Calculated properties

Crystal & Symmetry & Method & Remark & Total magnetic moment per formula unit [μB] \\
\hline
potassium pentafluorotellurate & Pbcm & r²SCAN+rVV10 & - & 0.00 \\
GdCuGa3 & I4mm & r²SCAN & - & 0.00 \\
KCdHfF₇ & Cmcm & r²SCAN+rVV10 & - & 0.00 \\
Ge₄Re₃Te₃ & Im3̄m & r²SCAN+rVV10 & - & 0.00 \\
Sr₃AsP & Pnma & r²SCAN & - & 0.00 \\
CuCrCl₃Br & P1 & HSE06 & not the ground state & 0.00 \\
YCuZn & Imm2 & r²SCAN & - & 0.00 \\
Cd₂FeGeO₅ & P4/nmm & PBE+U & another spin order may be lower & 4.00 \\
Ti4Cr2Ge5 & Ibam & PBEsol & - & 0.00 \\
PON & I212121 & r²SCAN+rVV10 & - & 0.00 \\
Pb(SCN)2 & C2/c & r²SCAN+rVV10 & - & 0.00 \\
CsMgAlF6 & F-43m & r²SCAN & - & 0.00 \\
TiTa₂NbO₈ & Imm2 & r²SCAN & another spin order may be lower & 1.93 \\
Rb₂LiMoF₆ & Fm3̄m & HISS & other calculations of this phase find no net moment & 3.0 \\
monoclinic K₃NaCr₂O₈ & - & r²SCAN & - & 0.00 \\
TiPt2Se4Te2 & P-3m1 & r²SCAN+rVV10 & - & 0.23 \\
Bi₄I₃Br & Cm & r²SCAN+rVV10 & - & 0.00 \\
lithium orthotitanate & Cmcm & r²SCAN & - & 0.00 \\
Y₂ZrGeTe₆ & P1̄ & r²SCAN+rVV10 & - & 0.00 \\
Ti₉C₄ & P31m & r²SCAN & the magnetic order is undecided & 0.00 \\
Ti₃V₂N₆ & P2₁/m & r²SCAN & - & 0.00 \\
germanium dibromide & P3̄ & r²SCAN+rVV10 & - & 0.00 \\
Hf₃Pt₂Ge₃ & Cmcm & r²SCAN & - & 0.00 \\
RuAlCl₆ & R3̄m & r²SCAN+rVV10 & not the ground state & 0.00 \\